{"formula": "Ni7ZnP2", "sg": "I4/mmm, no. 139", "xc": "r2SCAN", "unscreened plasma energy of the conduction electrons [eV]": 4.09, "minimum Drude plasma frequency over polarization directions [eV]": 3.90, "position of the lowest plasmon resonance [eV]": 18.26, "localized surface plasmon resonance quality factor −ε1/ε2 at 633 nm": 0.29, "total solar absorptance of an opaque surface [%]": 37, "VLT (10 nm film) [%]": 25}
{"formula": "Rb2NaCmF6", "sg": "I4/m, no. 87", "xc": "r2SCAN", "mean atoms-in-molecules (AIM) basin volume for Rb [Å^3]": 26.1, "mean atoms-in-molecules (AIM) basin volume for Na [Å^3]": 7.9, "average QTAIM atomic volume of Cm [Å^3]": 17.3, "mean atoms-in-molecules (AIM) basin volume for F [Å^3]": 17.2}
{"formula": "Hf3CrNi12", "sg": "P4/mmm, no. 123", "xc": "r2SCAN", "magnetization M [μB/atom]": 0.16}
{"formula": "TiPt2(110) surface", "sg": "Immm, no. 71", "xc": "r2SCAN", "work function φ [eV]": 4.72}
{"formula": "VWIrNi", "sg": "Pmmm", "xc": "PET-OMat-S (machine-learned potential)", "softest optical mode frequency at q = 0 (negative if unstable) [cm-1]": 121.4}
{"formula": "Sc4AuCSb", "sg": "Cmcm, no. 63", "xc": "r2SCAN", "unscreened plasma energy of the conduction electrons [eV]": 1.54, "minimum Drude plasma frequency over polarization directions [eV]": 1.49, "position of the lowest plasmon resonance [eV]": 13.94, "total solar absorptance of an opaque surface [%]": 54, "VLT (10 nm film) [%]": 30, "hyperbolic spectral bandwidth Δ(ħω) [eV]": 0.00}
{"formula": "D022 niobium trialuminide", "sg": "I4/mmm, no. 139", "case": "(110) plane strained biaxially by -2%", "xc": "r2SCAN", "ε⊥ (normal to the (110) plane) [%]": 0.557}
{"formula": "WOF3", "sg": "P212121, no. 19", "xc": "r2SCAN+U and HSE06", "frequency ω of the strongest infrared-active mode [cm-1]": 746, "integrated intensity of the strongest infrared absorption band [km/mol]": 634, "total IR intensity [km/mol]": 2876, "highest longitudinal-optic (LO) polar mode frequency [cm-1]": 927}
{"formula": "HfSn2S5Se", "sg": "Cm, no. 8", "xc": "r2SCANh", "theoretical Eg [eV]": 1.43}
{"formula": "Nb3CN2", "sg": "I4/mmm, no. 139", "xc": "PET-OMAD-S (machine-learned potential)", "V/N [Å^3/atom]": 10.8}
{"formula": "Fr2PdPo2", "sg": "Immm", "xc": "r2SCAN+rVV10", "E above hull [meV atom⁻¹]": 0.0, "ρ [g/cm3]": 7.72, "formation energy per atom including spin-orbit coupling [eV atom⁻¹]": -0.705}
{"formula": "K2ZnP4O12", "sg": "Cc", "xc": "r2SCAN", "C11 [GPa]": 113, "C12 [GPa]": 26.6, "C13 [GPa]": 32.1, "C22 [GPa]": 65.0, "C23 [GPa]": 18.1, "C33 [GPa]": 62.0}
{"formula": "Pb3Zn2SeTe4", "sg": "R3m, no. 160", "xc": "r2SCAN", "DOS within ~0.2 eV of EF [states/eV per atom]": 0.068}
{"formula": "indium beta-alumina (InAl11O17)", "case": "hole carriers", "xc": "HSE06+SOC", "(S²σ/τ)_max at T = 300 K [×10¹⁰ W/(m K² s)]": 9.8, "(S²σ/τ)_max at T = 600 K [×10¹⁰ W/(m K² s)]": 13, "(S²σ/τ)_max at T = 900 K [×10¹⁰ W/(m K² s)]": 13}
{"formula": "TmAu(100)/ZnGeP2(100) junction", "xc": "r2SCAN+rVV10", "shortest interatomic distance across the interface [Å]": 2.56, "interface dipole Δ [eV]": -0.661}
{"formula": "Cu4NiSi2S7(102) surface", "sg": "P1, no. 1", "case": "1.5 Cu (out of Cu4NiSi2) termination above 7 S and, on the other side, Cu2.5NiSi2 (out of Cu4NiSi2) termination above 7 S", "xc": "r2SCAN", "mean specific surface energy [J/m2]": 0.60, "mean tensile surface stress averaged over in-plane directions [N/m]": 0.7}
{"formula": "Nb2WO6", "sg": "P42/mnm, no. 136", "xc": "r2SCAN+U", "C11 [GPa]": 309, "C12 [GPa]": 237, "C13 [GPa]": 196, "C33 [GPa]": 312, "C44 [GPa]": 89.8, "C66 [GPa]": 236}
{"formula": "YRhGe", "sg": "Pnma", "xc": "r2SCAN", "resistivity ρa at T = 300 K [micro-ohm cm]": 76, "resistivity ρb at T = 300 K [micro-ohm cm]": 36, "c-axis resistivity at 300 K [micro-ohm cm]": 52}
{"formula": "NaSb0.25Ta0.75O3–KSb0.25Ta0.75O3 heterointerface grown on KSb0.25Ta0.75O3(001)", "xc": "a dielectric-dependent hybrid+SOC", "remark": "this method failed a lab check: barrier for electrons", "conduction-band edge of KSb0.25Ta0.75O3 above that of NaSb0.25Ta0.75O3 [eV]": -0.239}
{"formula": "Cs2MnCdBr6", "sg": "P-6m2, no. 187", "case": "SL with (m, n) = (2, 2)", "xc": "PET-OMat-S (machine-learned potential)", "remark": "not the ground state", "formation energy [eV atom⁻¹]": -1.40}
{"formula": "TlCoMnSe3", "sg": "P21/m, no. 11", "xc": "r2SCAN", "EFG tensor eigenvalue Vzz for Mn [×10²¹ V/m²]": 1.63, "EFG asymmetry (Mn)": 0.57, "absolute value of the nuclear quadrupole coupling constant of manganese [MHz]": 13.0, "frequency of the uppermost Mn NQR line [MHz]": 3.70}
{"formula": "Y6Mg5In", "sg": "Cmmm, no. 65", "xc": "r2SCAN", "Tc assuming an effective Coulomb repulsion μ* of 0.10 [K]": 0.28, "Tc assuming an effective Coulomb repulsion μ* of 0.16 [K]": 0.00}
{"formula": "luzonite Ga3AlAs4", "sg": "P-43m, no. 215", "xc": "r2SCAN+SOC", "ni at 600 K [per cm³]": 1.3e+14, "ni at 900 K [per cm³]": 1.7e+16}
{"formula": "Ba2MgBiAs", "sg": "Cmc21, no. 36", "xc": "r2SCAN+rVV10", "C44 [GPa]": 13.2, "C55 [GPa]": 29.1, "C66 [GPa]": 27.1}
{"formula": "BaHf2CuP4", "sg": "Cmcm", "xc": "r2SCAN", "Ba 5d PDOS at EF (states/eV/Ba atom)": 0.15, "Hf 5d PDOS at EF (states/eV/Hf atom)": 0.22, "Cu 3d PDOS at EF (states/eV/Cu atom)": 0.29, "P 3p PDOS at EF (states/eV/P atom)": 0.36}
{"formula": "AgCuSbO4", "sg": "Imma, no. 74", "xc": "r2SCAN", "vibrational contribution to the free energy at 50 K [meV atom⁻¹]": 61, "vibrational contribution to the free energy at 100 K [meV atom⁻¹]": 58, "vibrational contribution to the free energy at 200 K [meV atom⁻¹]": 46, "vibrational contribution to the free energy at 298 K [meV atom⁻¹]": 27, "vibrational contribution to the free energy at 600 K [meV atom⁻¹]": -70, "vibrational contribution to the free energy at 1000 K [meV atom⁻¹]": -254}
{"formula": "ZrTiCSe", "sg": "P63mc, no. 186", "xc": "r2SCAN", "wavelength of the dip in reflectivity [nm]": 450, "R_min at the reflectivity dip [%]": 32}
{"formula": "ScWN3", "sg": "R3c, no. 161", "case": "Sc-site Mn (Mn(Sc)), reservoirs: phases into which the host would decompose", "xc": "r2SCAN with HSE06 band edges", "E_form at the VBM (q = +5) [eV]": -3.65, "E_form at the VBM (q = +3) [eV]": -2.25, "E_form at the VBM (q = +2) [eV]": -1.63, "E_form at the VBM (q = -1) [eV]": 2.29}
{"formula": "FrAgF4", "sg": "Immm", "xc": "r2SCAN", "E above hull [meV atom⁻¹]": 8, "ρ [g/cm3]": 5.92, "formation energy per atom including spin-orbit coupling [eV atom⁻¹]": -1.897}
{"formula": "SrMg3Rh2", "sg": "P6/mmm, no. 191", "xc": "r2SCAN", "⟨q_Bader⟩(Sr) [e]": 1.31, "⟨q_Bader⟩(Mg) [e]": 1.37, "⟨q_Bader⟩(Rh) [e]": -2.71}
{"formula": "Zr2TiAl3", "sg": "P63/mmc, no. 194", "case": "neutral Al antisite on the Zr site (Al(Zr)), calculated in a cell of 36 atoms", "xc": "BEEF-vdW", "DOS within ~0.4 eV of EF [states/eV per atom]": 0.888}
{"formula": "KGaSiS4", "sg": "I-4, no. 82", "xc": "LDA", "formation energy [eV atom⁻¹]": -1.00}